Calculated properties

Task: estimate the r2SCAN+U result for NiFeGaO4 (P4122).
Answer: average volume per atom 10 A^3/atom

Q: What does DFT (PBEsol) give for As$_2$PbSi (No. 122)?
A: The average volume per atom is 24 A^3/atom.

Task: estimate the r2SCAN meta-GGA result for Ta6Nb5 (C2/m).
Answer: average volume per atom 18 A^3/atom

Task: estimate the r2SCAN meta-GGA result for CaCuF$_5$ (No. 15).
Answer: average volume per atom 14 A^3/atom

Q: What does r2SCAN meta-GGA give for C$_2$NbTi (No. 166)?
A: The average volume per atom is 11 A^3/atom.

Task: estimate the r2SCAN meta-GGA result for K2AlH5 (P4/mmm).
Answer: average volume per atom 15 A^3/atom

Task: estimate the r2SCAN meta-GGA result for zirconium(IV) selenide (No. 11).
Answer: average volume per atom 24 A^3/atom

Q: What does r2SCAN meta-GGA give for N$_6$SnSr$_7$ (No. 60)?
A: The average volume per atom is 20 A^3/atom.

Task: estimate the HISS result for Cr$_5$Ti (No. 12).
Answer: average volume per atom 12 A^3/atom

Task: estimate the r2SCAN+rVV10 result for silver(II) chloride (No. 12).
Answer: average volume per atom 24 A^3/atom

Task: estimate the rVV10 result for rock-salt LaO (Fm-3m).
Answer: average volume per atom 18 A^3/atom

Task: estimate the r2SCAN meta-GGA result for Ga$_3$Mg$_8$Sn$_3$ (No. 2).
Answer: average volume per atom 21 A^3/atom

Task: estimate the r2SCAN meta-GGA result for RbSeO2F (P21/m).
Answer: average volume per atom 20 A^3/atom

Task: estimate the r2SCAN meta-GGA result for TiCuGeAs (P4/nmm).
Answer: average volume per atom 15 A^3/atom

Task: estimate the r2SCAN+rVV10 result for PbNd2Si2Se8 (Cc).
Answer: average volume per atom 27 A^3/atom

Task: estimate the DFT (PBEsol) result for AsGa$_2$In$_5$Sb$_6$ (No. 160).
Answer: average volume per atom 32 A^3/atom